{"formula": "Zn2LaAs2", "sg": "P-3m1", "xc": "HSE12", "conventional cell volume (5 atoms) [Å³]": 110.5}
{"formula": "BiSc2O2", "sg": "No. 139", "xc": "r²SCAN+rVV10", "conventional cell volume (10 atoms) [Å³]": 169.1, "volume per atom [Å³]": 16.91}
{"formula": "ZrZnIn2", "sg": "No. 123", "xc": "r²SCAN+SOC", "conventional cell volume [Å³]": 79.90, "number of atoms in the cell": 4, "volume per atom [Å³]": 19.97}
{"formula": "Ba2ZnAs2", "sg": "No. 72", "xc": "PBE", "conventional cell volume [Å³]": 622.0, "number of atoms in the cell": 20}
{"formula": "HPbOCl", "sg": "C2/m", "xc": "rev-vdW-DF2", "conventional cell volume [Å³]": 281.0, "number of atoms in the cell": 16}
{"formula": "MoRuNi2", "sg": "No. 25", "xc": "MACE-MPA-0 (machine-learned potential)", "conventional cell volume (4 atoms) [Å³]": 50.99, "volume per atom [Å³]": 12.75}
{"formula": "Y3NiAl3Ge2", "sg": "No. 189", "xc": "PBEsol", "conventional cell volume (9 atoms) [Å³]": 169.2}
{"formula": "HfTaC2", "sg": "No. 123", "xc": "r²SCAN", "conventional cell volume [Å³]": 46.84, "number of atoms in the cell": 4, "volume per atom [Å³]": 11.71}